We ran r²SCAN on ScPt₃Zn₂ [P4/mmm] and found that its Sc-site V_zz is -2.94 ×10²¹ V/m², its Sc quadrupolar asymmetry parameter η_Q is 0.00, its magnitude of the Sc quadrupole coupling constant is 15.7 MHz, its highest Sc NQR frequency is 3.35 MHz, its Zn-site V_zz is -0.70 ×10²¹ V/m² and its Zn quadrupolar asymmetry parameter η_Q is 0.00.